DFT results

UScLi4O6 (C2, #5); r2SCAN+U shifted to the HSE06 gap; 589 nm index of refraction with vibration direction nearly normal to (001) 1.89; b-axis refractive index at 589 nm 1.98; n(589 nm) at 6° from the a axis 2.00
C28H28CuN2O8 (P-1, #2); r2SCAN+rVV10 shifted to the HSE06 gap; principal refractive index at 589 nm (28° from b) 1.64; n(589 nm) at 11° from the a axis 1.76; refractive index (589 nm, 37° from c) 1.88
BaFePO4F2 (P2_1/c, #14); r2SCAN+U shifted to the HSE06 gap; refractive index (589 nm, 56° from c) 1.72; b-axis refractive index at 589 nm 1.76; n(589 nm) at 28° from the a axis 1.82
TiOCl3 (P2_1, #4); r2SCAN+rVV10 shifted to the HSE06 gap; principal refractive index at 589 nm (axis close to the bc-plane normal) 1.86; b-axis refractive index at 589 nm 2.02; refractive index (589 nm, 3° from c) 2.06